CuNa2NiO4 (space group P2/m); PBEsol; volume per atom 10.1 Å³/atom